Simulation summary

Formula & Space group & Method & Result \\
\hline
CuPSe$_{4}$ & C2/c & r2SCAN+rVV10 & elastic stiffness C44 7.3 GPa; elastic stiffness C55 17.9 GPa; elastic stiffness C66 2.9 GPa; elastic stiffness C15 31.9 GPa; elastic stiffness C25 -0.6 GPa; elastic stiffness C35 6.4 GPa \\
Ti$_{4}$PSe$_{5}$ & C2/m & r2SCAN & elastic stiffness C44 46.2 GPa; elastic stiffness C55 37.6 GPa; elastic stiffness C66 47.8 GPa; elastic stiffness C15 3.9 GPa; elastic stiffness C25 -7.8 GPa; elastic stiffness C35 -8.6 GPa \\
ordered Zr$_{0.5}$Ti$_{0.5}$S$_{2}$ & P2/m & r2SCAN+rVV10 & elastic stiffness C46 -3.1 GPa \\
ordered Hg$_{0.5}$Zn$_{0.5}$Te & Cm & r2SCAN+rVV10 & elastic stiffness C11 81.4 GPa; elastic stiffness C12 27.6 GPa; elastic stiffness C13 33.6 GPa; elastic stiffness C22 75.0 GPa; elastic stiffness C23 37.8 GPa; elastic stiffness C33 72.6 GPa \\